## monoclinic ordered Ga<sub>0.5</sub>Al<sub>0.25</sub>In<sub>0.25</sub>As<sub>0.75</sub>Sb<sub>0.25</sub> [Cm, No. 8]
r2SCAN results
average nearest-neighbor distance around Al (CN = 4): 2.507 angstrom
average nearest-neighbor distance around In (CN = 4): 2.669 angstrom

## InAlGa2As4 [Cm]
HSE06 results
average nearest-neighbor distance around Al (CN = 4): 2.479 angstrom
average nearest-neighbor distance around Ga (CN = 4): 2.473 angstrom